First-principles data

Formula; Space group; System; Functional; Result
scandium indium germanide Sc2InGe; P2_1/m, monoclinic; -; DFT-r2SCAN; "electron occupation of the 4s subshell per germanium atom 1.4; mean energy of the filled germanium 4s states measured from the Fermi level -8.66 eV; electron occupation of the 4p subshell per germanium atom 3.2; mean energy of the filled germanium 4p states measured from the Fermi level -2.65 eV"
CaSiP2; P4_12_12, tetragonal; -; DFT-r2SCAN; "root-mean-square displacement of Ca along one axis at 0 K 0.056 Å; root-mean-square displacement of Si along one axis at 0 K 0.049 Å; root-mean-square displacement of P along one axis at 0 K 0.052 Å"
colemanite (CaB3O4(OH)3·H2O); -; -; DFT-r2SCAN; "hole effective mass at 2° from the c axis 5.0 mₑ; b-axis hole effective mass 11 mₑ; hole effective mass at 2° from the normal to the bc plane 42 mₑ"
t-BaSnF4; -; holes; HSE06+SOC; "Seebeck coefficient at 900 K and a carrier concentration of 1e+18 cm⁻³ 818 μV K⁻¹; Seebeck coefficient at 900 K and a carrier concentration of 1e+19 cm⁻³ 619 μV K⁻¹; Seebeck coefficient at 900 K and a carrier concentration of 1e+20 cm⁻³ 421 μV K⁻¹; Seebeck coefficient at 900 K and a carrier concentration of 1e+21 cm⁻³ 221 μV K⁻¹"